DFT results

At the r²SCAN level, the La-Zn-In compound La3Zn2In3 (space group Immm, #71) shows a unit cell volume (16 atoms) of 420.6 Å³.